Calculated properties

Q: What does rMS-RPBEl give for WTaSe₃S (space group Pm, #6) (+1.5% (001) biaxial strain, out-of-plane dimension fixed)?
A: The DOS within ~0.2 eV of EF is 0.461 states/eV per atom.

Task: estimate the PBEsol result for the hafnium gallium nitride Hf₂GaN (space group R3m, #160) (at 5 GPa).
Answer: DOS within ~0.2 eV of EF 0.332 states/eV per atom, ⟨vF⟩ 5.245 10⁵ m/s, directionally averaged bare plasma frequency 4.280 eV, ωp (basal plane) 4.679 eV, c-axis Drude plasma frequency 3.342 eV and direction-averaged resistivity scaling figure of merit (ρ0λ) 15.69 10⁻¹⁶ Ω m²

Q: What does r²SCAN give for SrTi2Ir3 (space group P4/mmm) (on the lattice of LaTi2Ir3)?
A: The DOS within ~0.2 eV of EF is 0.557 states/eV per atom.

Q: What does TPSS give for HfPt2Ni (space group I4/mmm)?
A: The DOS within ~0.2 eV of EF is 0.544 states/eV per atom and the ⟨vF⟩ is 3.621 10⁵ m/s.

Task: estimate the HSE06 result for the lanthanum bismuth telluride La₃Bi₂Te (space group P-3m1, #164).
Answer: DOS within ~0.2 eV of EF 0.330 states/eV per atom

Task: estimate the BEEF-vdW result for Ti4Ag3Hg (space group I4/mmm).
Answer: DOS within ~0.2 eV of EF 1.334 states/eV per atom

Task: estimate the HSE06 result for intermetallic Zr₅Ru₄In (space group P4/mmm, #123) (uniaxial strain ε = -2.4% along [100]) (remark: doubtful).
Answer: DOS within ~0.2 eV of EF 0.388 states/eV per atom and strain energy 8.368 meV atom⁻¹

Task: estimate the HSE12s result for the yttrium vanadium germanide YV₂Ge₂ (space group I4/mmm, #139).
Answer: DOS within ~0.2 eV of EF 0.268 states/eV per atom

Task: estimate the r²SCAN result for D023 InPd₃ (uniaxial strain ε = +2% along [001]).
Answer: DOS within ~0.2 eV of EF 0.330 states/eV per atom, strain energy 1.477 meV atom⁻¹ and tension-positive uniaxial stress 1.456 GPa

Task: estimate the HSE06+D3(BJ) result for Ga₂S₂Te (space group R-3m, #166) (-1% biaxial strain parallel to (0001)).
Answer: DOS within ~0.2 eV of EF 0.174 states/eV per atom

Task: estimate the GAM result for the barium silver tin phosphide Ba₂Ag₄Sn₃P (space group P-4m2, #115).
Answer: DOS within ~0.2 eV of EF 0.464 states/eV per atom

Task: estimate the HSE06 result for the barium iridium silver carbide Ba₂IrAgC (space group P4/mmm, #123).
Answer: DOS within ~0.2 eV of EF 0.411 states/eV per atom

Task: estimate the vdW-DF3-opt2 result for ordered TaSi₀.₅Ge₁.₅ (space group C2, #5).
Answer: DOS within ~0.2 eV of EF 0.309 states/eV per atom

Q: What does PBEsol give for intermetallic Ru₂Pt₃ (space group R-3m, #166) (+2.4% biaxial strain parallel to (0001))?
A: The DOS within ~0.2 eV of EF is 1.160 states/eV per atom, the strain energy is 29.83 meV atom⁻¹ and the mean biaxial stress (tension positive) is 12.89 GPa.

Q: What does WC give for the palladium platinum bismuth telluride PdPt₂BiTe (space group P2₁/m, #11) (remark: doubtful: the cells may differ in a second way, such as a distortion that only some of them made, so their differences needn't come from the stated change)?
A: The DOS within ~0.2 eV of EF is 0.529 states/eV per atom.

Q: What does LDA give for the iron manganese oxide FeMnO₃ (space group P2₁/m, #11) (at 4 GPa)?
A: The DOS within ~0.2 eV of EF is 0.452 states/eV per atom, the spin polarisation of the electronic states near the Fermi level is -78.00 % and the max. atomic spin moment ms is 3.635 Bohr magnetons.